{"compound": "cubic TiNbMoIr", "space_group": "No. 216", "method": "DFT-r2SCAN", "unscreened plasma energy of free electrons [eV]": 4.00, "lowest plasmon [eV]": 14.45, "sunlight absorbed by an opaque piece [%]": 38, "daylight through a 10 nm film [%]": 10, "mean interband ε2 from 800 to 2500 nm": 35}